First-principles data

formula, space group, functional, band gap Eg including spin-orbit coupling (r2SCAN) [eV]
K2(SH)(SeH), Pm, r2SCAN + spin-orbit coupling, 3.46
triclinic C14H9MnO7, "P-1, triclinic", r2SCAN + spin-orbit coupling, 2.84
orthorhombic YSI, "Pmmn, orthorhombic", r2SCAN + spin-orbit coupling, 2.84
orthorhombic C7H18N2, "Cmc2_1, orthorhombic", r2SCAN + spin-orbit coupling, 5.12
TaNbFe2Sb2, Pm, r2SCAN + spin-orbit coupling, 0.83
monoclinic MgCd2Br6 (magnesium cadmium bromide), "C2/m, monoclinic", r2SCAN + spin-orbit coupling, 3.62
trigonal Na2IrAgH6 (sodium iridium silver hydride), "P-3m1, trigonal", r2SCAN + spin-orbit coupling, 2.38
orthorhombic Tl2GaF5 (thallium gallium fluoride), "Cmcm, orthorhombic", r2SCAN + spin-orbit coupling, 4.34
monoclinic Cu2ZnSnTe2Se2, "C2, monoclinic", r2SCAN + spin-orbit coupling, 0.00
monoclinic KBa2AcS4 (potassium barium actinium sulfide), "P2/m, monoclinic", r2SCAN + spin-orbit coupling, 1.96
cubic NaBaIrH6 (sodium barium iridium hydride), "F-43m, cubic", r2SCAN + spin-orbit coupling, 3.24
Rb3ZrF7, Cm, r2SCAN + spin-orbit coupling, 6.81